1. AgHg2GaS4 [I-42m], free carriers (electrons): r2SCAN + spin-orbit coupling (remark: The undoped crystal's own electrons and holes change the coefficient by 10 μV/K or more up to 10¹⁸ per cm³ at 900 K, and the second set's often at heavier doping and lower temperature too. Those values hang on the gap, and on giving electrons and holes the same relaxation time. r2SCAN usually makes a gap too narrow. HSE06 gives these bands a gap of 1.20 eV) thermoelectric power (TEP) at 300 K with doping of 1e+18 per cubic centimetre -196 uV/K, thermoelectric power (TEP) at 300 K with doping of 1e+19 per cubic centimetre -66 uV/K
2. Li16Ta2ON8 [R-3], free carriers (electrons): HSE06 + spin-orbit coupling thermoelectric power (TEP) at 300 K with doping of 1e+18 per cubic centimetre -552 uV/K, thermoelectric power (TEP) at 300 K with doping of 1e+19 per cubic centimetre -354 uV/K, thermoelectric power (TEP) at 300 K with doping of 1e+20 per cubic centimetre -169 uV/K, thermoelectric power (TEP) at 300 K with doping of 1e+21 per cubic centimetre -46 uV/K
3. Hg4Te2SeS [I-42m], free carriers (electrons): r2SCAN + spin-orbit coupling (remark: The undoped crystal's own electrons and holes change the coefficient by 10 μV/K or more up to 10¹⁸ per cm³ at 300 K, up to 10¹⁹ at 600 K and up to 10¹⁹ at 900 K, and the second set's often at heavier doping and lower temperature too. Those values hang on the gap, and on giving electrons and holes the same relaxation time. r2SCAN usually makes a gap too narrow. HSE06 gives these bands no gap) thermoelectric power (TEP) at 300 K with doping of 1e+18 per cubic centimetre -69 uV/K, thermoelectric power (TEP) at 300 K with doping of 1e+19 per cubic centimetre -94 uV/K, thermoelectric power (TEP) at 300 K with doping of 1e+20 per cubic centimetre -27 uV/K
4. Sr3Ga4O9 [P-1], p-type conduction: r2SCAN + spin-orbit coupling (remark: The holes are so heavy that they may hop rather than move in bands, which the calculation assumes) thermoelectric power (TEP) at 300 K with doping of 1e+18 per cubic centimetre 725 uV/K, thermoelectric power (TEP) at 300 K with doping of 1e+19 per cubic centimetre 526 uV/K, thermoelectric power (TEP) at 300 K with doping of 1e+20 per cubic centimetre 327 uV/K, thermoelectric power (TEP) at 300 K with doping of 1e+21 per cubic centimetre 120 uV/K
5. CaBi2O6 [P-31m], free carriers (electrons): HSE06 + spin-orbit coupling thermoelectric power (TEP) at 300 K with doping of 1e+18 per cubic centimetre -370 uV/K, thermoelectric power (TEP) at 300 K with doping of 1e+19 per cubic centimetre -183 uV/K, thermoelectric power (TEP) at 300 K with doping of 1e+20 per cubic centimetre -55 uV/K
6. InSnSe3 [P-1], p-type conduction: r2SCAN + spin-orbit coupling (remark: The undoped crystal's own electrons and holes change the coefficient by 10 μV/K or more up to 10²¹ per cm³ at 300 K, up to 10²¹ at 600 K and up to 10²¹ at 900 K, and the second set's often at heavier doping and lower temperature too. Those values, of which some even have their sign reversed, hang on the overlap, and on giving electrons and holes the same relaxation time. r2SCAN can close a real gap. HSE06 gives these bands no gap) thermoelectric power (TEP) at 300 K with doping of 1e+18 per cubic centimetre 0 uV/K, thermoelectric power (TEP) at 300 K with doping of 1e+19 per cubic centimetre 0 uV/K, thermoelectric power (TEP) at 300 K with doping of 1e+20 per cubic centimetre 0 uV/K, thermoelectric power (TEP) at 300 K with doping of 1e+21 per cubic centimetre -2 uV/K
7. MgAl2Si6O16 [P1], free carriers (electrons): HSE06 + spin-orbit coupling thermoelectric power (TEP) at 300 K with doping of 1e+18 per cubic centimetre -412 uV/K, thermoelectric power (TEP) at 300 K with doping of 1e+19 per cubic centimetre -220 uV/K, thermoelectric power (TEP) at 300 K with doping of 1e+20 per cubic centimetre -72 uV/K
8. AgCd2AlSe4 [I-42m], free carriers (electrons): HSE06 + spin-orbit coupling thermoelectric power (TEP) at 300 K with doping of 1e+18 per cubic centimetre -249 uV/K, thermoelectric power (TEP) at 300 K with doping of 1e+19 per cubic centimetre -90 uV/K, thermoelectric power (TEP) at 300 K with doping of 1e+20 per cubic centimetre -24 uV/K
9. Ba2SiP2 [P21/c], free carriers (electrons): HSE06 + spin-orbit coupling thermoelectric power (TEP) at 300 K with doping of 1e+18 per cubic centimetre -456 uV/K, thermoelectric power (TEP) at 300 K with doping of 1e+19 per cubic centimetre -263 uV/K, thermoelectric power (TEP) at 300 K with doping of 1e+20 per cubic centimetre -104 uV/K, thermoelectric power (TEP) at 300 K with doping of 1e+21 per cubic centimetre -31 uV/K
10. La3Ga4Cl [I4/mcm], electrons: HSE06 + spin-orbit coupling thermoelectric power (TEP) at 300 K with doping of 1e+18 per cubic centimetre -4 uV/K, thermoelectric power (TEP) at 300 K with doping of 1e+19 per cubic centimetre -4 uV/K, thermoelectric power (TEP) at 300 K with doping of 1e+20 per cubic centimetre -4 uV/K, thermoelectric power (TEP) at 300 K with doping of 1e+21 per cubic centimetre 0 uV/K
11. dipotassium peroxide [Cmce], free carriers (electrons): r2SCAN + spin-orbit coupling thermoelectric power (TEP) at 300 K with doping of 1e+18 per cubic centimetre -571 uV/K, thermoelectric power (TEP) at 300 K with doping of 1e+19 per cubic centimetre -374 uV/K, thermoelectric power (TEP) at 300 K with doping of 1e+20 per cubic centimetre -188 uV/K, thermoelectric power (TEP) at 300 K with doping of 1e+21 per cubic centimetre -57 uV/K
12. Sr8CaP6 [R-3], holes: r2SCAN + spin-orbit coupling (remark: The undoped crystal's own electrons and holes change the coefficient by 10 μV/K or more up to 10¹⁸ per cm³ at 900 K, and the second set's often at heavier doping and lower temperature too. Those values hang on the gap, and on giving electrons and holes the same relaxation time. r2SCAN usually makes a gap too narrow. HSE06 gives these bands a gap of 1.23 eV) thermoelectric power (TEP) at 300 K with doping of 1e+18 per cubic centimetre 455 uV/K, thermoelectric power (TEP) at 300 K with doping of 1e+19 per cubic centimetre 262 uV/K, thermoelectric power (TEP) at 300 K with doping of 1e+20 per cubic centimetre 101 uV/K, thermoelectric power (TEP) at 300 K with doping of 1e+21 per cubic centimetre 24 uV/K
13. mercuric molybdate [C2/c], free carriers (electrons): HSE06 + spin-orbit coupling thermoelectric power (TEP) at 300 K with doping of 1e+18 per cubic centimetre -595 uV/K, thermoelectric power (TEP) at 300 K with doping of 1e+19 per cubic centimetre -398 uV/K, thermoelectric power (TEP) at 300 K with doping of 1e+20 per cubic centimetre -214 uV/K, thermoelectric power (TEP) at 300 K with doping of 1e+21 per cubic centimetre -99 uV/K
14. Ag2InGaO4 [P-3m1], electrons: HSE06 + spin-orbit coupling thermoelectric power (TEP) at 300 K with doping of 1e+18 per cubic centimetre -356 uV/K, thermoelectric power (TEP) at 300 K with doping of 1e+19 per cubic centimetre -171 uV/K, thermoelectric power (TEP) at 300 K with doping of 1e+20 per cubic centimetre -49 uV/K
15. Mg2Ti3O8 [P63mc], p-type conduction: r2SCAN + spin-orbit coupling (remark: The holes are so heavy that they may hop rather than move in bands, which the calculation assumes) thermoelectric power (TEP) at 300 K with doping of 1e+18 per cubic centimetre 826 uV/K, thermoelectric power (TEP) at 300 K with doping of 1e+19 per cubic centimetre 628 uV/K, thermoelectric power (TEP) at 300 K with doping of 1e+20 per cubic centimetre 430 uV/K, thermoelectric power (TEP) at 300 K with doping of 1e+21 per cubic centimetre 234 uV/K
16. Sr2MgWO6 [Fm-3m], holes: r2SCAN + spin-orbit coupling thermoelectric power (TEP) at 300 K with doping of 1e+18 per cubic centimetre 726 uV/K, thermoelectric power (TEP) at 300 K with doping of 1e+19 per cubic centimetre 528 uV/K, thermoelectric power (TEP) at 300 K with doping of 1e+20 per cubic centimetre 332 uV/K, thermoelectric power (TEP) at 300 K with doping of 1e+21 per cubic centimetre 154 uV/K
17. Al2CTe [I-42d], electrons: r2SCAN + spin-orbit coupling (remark: The undoped crystal's own electrons and holes change the coefficient by 10 μV/K or more up to 10¹⁸ per cm³ at 900 K, and the second set's often at heavier doping and lower temperature too. Those values hang on the gap, and on giving electrons and holes the same relaxation time. r2SCAN usually makes a gap too narrow. HSE06 gives these bands a gap of 1.26 eV) thermoelectric power (TEP) at 300 K with doping of 1e+18 per cubic centimetre -347 uV/K, thermoelectric power (TEP) at 300 K with doping of 1e+19 per cubic centimetre -163 uV/K, thermoelectric power (TEP) at 300 K with doping of 1e+20 per cubic centimetre -47 uV/K
18. Cd4Al6MoO16 [I-43m], free carriers (electrons): HSE06 + spin-orbit coupling thermoelectric power (TEP) at 300 K with doping of 1e+18 per cubic centimetre -408 uV/K, thermoelectric power (TEP) at 300 K with doping of 1e+19 per cubic centimetre -217 uV/K, thermoelectric power (TEP) at 300 K with doping of 1e+20 per cubic centimetre -70 uV/K
19. Sr2ZnAsN [P21/m], free carriers (electrons): r2SCAN + spin-orbit coupling (remark: The undoped crystal's own electrons and holes change the coefficient by 10 μV/K or more up to 10¹⁸ per cm³ at 900 K, and the second set's often at heavier doping and lower temperature too. Those values hang on the gap, and on giving electrons and holes the same relaxation time. r2SCAN usually makes a gap too narrow) thermoelectric power (TEP) at 300 K with doping of 1e+18 per cubic centimetre -593 uV/K, thermoelectric power (TEP) at 300 K with doping of 1e+19 per cubic centimetre -396 uV/K, thermoelectric power (TEP) at 300 K with doping of 1e+20 per cubic centimetre -205 uV/K, thermoelectric power (TEP) at 300 K with doping of 1e+21 per cubic centimetre -58 uV/K
20. ThTa2O7 [C2/m], p-type conduction: HSE06 + spin-orbit coupling thermoelectric power (TEP) at 300 K with doping of 1e+18 per cubic centimetre 632 uV/K, thermoelectric power (TEP) at 300 K with doping of 1e+19 per cubic centimetre 434 uV/K, thermoelectric power (TEP) at 300 K with doping of 1e+20 per cubic centimetre 240 uV/K, thermoelectric power (TEP) at 300 K with doping of 1e+21 per cubic centimetre 72 uV/K
21. CuMg14AlO16 [Pmmm], p-type conduction: HSE06 + spin-orbit coupling thermoelectric power (TEP) at 300 K with doping of 1e+18 per cubic centimetre 681 uV/K, thermoelectric power (TEP) at 300 K with doping of 1e+19 per cubic centimetre 483 uV/K, thermoelectric power (TEP) at 300 K with doping of 1e+20 per cubic centimetre 283 uV/K, thermoelectric power (TEP) at 300 K with doping of 1e+21 per cubic centimetre 74 uV/K
22. LTON [I212121], p-type conduction: HSE06 + spin-orbit coupling thermoelectric power (TEP) at 300 K with doping of 1e+18 per cubic centimetre 607 uV/K, thermoelectric power (TEP) at 300 K with doping of 1e+19 per cubic centimetre 409 uV/K, thermoelectric power (TEP) at 300 K with doping of 1e+20 per cubic centimetre 216 uV/K, thermoelectric power (TEP) at 300 K with doping of 1e+21 per cubic centimetre 51 uV/K
23. CaBeB2O5 [P21/c], free carriers (electrons): HSE06 + spin-orbit coupling thermoelectric power (TEP) at 300 K with doping of 1e+18 per cubic centimetre -460 uV/K, thermoelectric power (TEP) at 300 K with doping of 1e+19 per cubic centimetre -264 uV/K, thermoelectric power (TEP) at 300 K with doping of 1e+20 per cubic centimetre -98 uV/K, thermoelectric power (TEP) at 300 K with doping of 1e+21 per cubic centimetre -33 uV/K
24. BaBe2Si2O7 [Pmn21], electrons: r2SCAN + spin-orbit coupling thermoelectric power (TEP) at 300 K with doping of 1e+18 per cubic centimetre -391 uV/K, thermoelectric power (TEP) at 300 K with doping of 1e+19 per cubic centimetre -202 uV/K, thermoelectric power (TEP) at 300 K with doping of 1e+20 per cubic centimetre -63 uV/K
25. t-barium tin tetrafluoride, free carriers (electrons): HSE06 + spin-orbit coupling thermoelectric power (TEP) at 300 K with doping of 1e+18 per cubic centimetre -564 uV/K, thermoelectric power (TEP) at 300 K with doping of 1e+19 per cubic centimetre -366 uV/K, thermoelectric power (TEP) at 300 K with doping of 1e+20 per cubic centimetre -170 uV/K, thermoelectric power (TEP) at 300 K with doping of 1e+21 per cubic centimetre -28 uV/K
26. AgAlSnSe4 [I-4], free carriers (electrons): HSE06 + spin-orbit coupling thermoelectric power (TEP) at 300 K with doping of 1e+18 per cubic centimetre -298 uV/K, thermoelectric power (TEP) at 300 K with doping of 1e+19 per cubic centimetre -124 uV/K, thermoelectric power (TEP) at 300 K with doping of 1e+20 per cubic centimetre -35 uV/K
27. Au3NbTe4 [P-43m], p-type conduction: r2SCAN + spin-orbit coupling (remark: The undoped crystal's own electrons and holes change the coefficient by 10 μV/K or more up to 10¹⁸ per cm³ at 900 K, and the second set's often at heavier doping and lower temperature too. Those values hang on the gap, and on giving electrons and holes the same relaxation time. r2SCAN usually makes a gap too narrow. HSE06 gives these bands a gap of 1.46 eV) thermoelectric power (TEP) at 300 K with doping of 1e+18 per cubic centimetre 410 uV/K, thermoelectric power (TEP) at 300 K with doping of 1e+19 per cubic centimetre 220 uV/K, thermoelectric power (TEP) at 300 K with doping of 1e+20 per cubic centimetre 83 uV/K, thermoelectric power (TEP) at 300 K with doping of 1e+21 per cubic centimetre 53 uV/K
28. Y3AlO6 [R-3], free carriers (electrons): r2SCAN + spin-orbit coupling thermoelectric power (TEP) at 300 K with doping of 1e+18 per cubic centimetre -688 uV/K, thermoelectric power (TEP) at 300 K with doping of 1e+19 per cubic centimetre -490 uV/K, thermoelectric power (TEP) at 300 K with doping of 1e+20 per cubic centimetre -296 uV/K, thermoelectric power (TEP) at 300 K with doping of 1e+21 per cubic centimetre -125 uV/K
29. polar orthorhombic zirconium(IV) oxide, p-type conduction: r2SCAN + spin-orbit coupling thermoelectric power (TEP) at 300 K with doping of 1e+18 per cubic centimetre 621 uV/K, thermoelectric power (TEP) at 300 K with doping of 1e+19 per cubic centimetre 424 uV/K, thermoelectric power (TEP) at 300 K with doping of 1e+20 per cubic centimetre 236 uV/K, thermoelectric power (TEP) at 300 K with doping of 1e+21 per cubic centimetre 111 uV/K
30. bismuth orthotantalate [I41/a], free carriers (electrons): r2SCAN + spin-orbit coupling thermoelectric power (TEP) at 300 K with doping of 1e+18 per cubic centimetre -750 uV/K, thermoelectric power (TEP) at 300 K with doping of 1e+19 per cubic centimetre -551 uV/K, thermoelectric power (TEP) at 300 K with doping of 1e+20 per cubic centimetre -354 uV/K, thermoelectric power (TEP) at 300 K with doping of 1e+21 per cubic centimetre -167 uV/K
31. TlHPO3 [P21/c], free carriers (electrons): r2SCAN + spin-orbit coupling thermoelectric power (TEP) at 300 K with doping of 1e+18 per cubic centimetre -578 uV/K, thermoelectric power (TEP) at 300 K with doping of 1e+19 per cubic centimetre -381 uV/K, thermoelectric power (TEP) at 300 K with doping of 1e+20 per cubic centimetre -196 uV/K, thermoelectric power (TEP) at 300 K with doping of 1e+21 per cubic centimetre -58 uV/K
32. CaPtGe2 [Immm], free carriers (electrons): r2SCAN + spin-orbit coupling (remark: The undoped crystal's own electrons and holes change the coefficient by 10 μV/K or more up to 10²⁰ per cm³ at 300 K, up to 10²¹ at 600 K and up to 10²¹ at 900 K, and the second set's often at heavier doping and lower temperature too. Those values hang on the overlap, and on giving electrons and holes the same relaxation time. HSE06 gives these bands no gap) thermoelectric power (TEP) at 300 K with doping of 1e+18 per cubic centimetre -7 uV/K, thermoelectric power (TEP) at 300 K with doping of 1e+19 per cubic centimetre -7 uV/K, thermoelectric power (TEP) at 300 K with doping of 1e+20 per cubic centimetre -6 uV/K, thermoelectric power (TEP) at 300 K with doping of 1e+21 per cubic centimetre -2 uV/K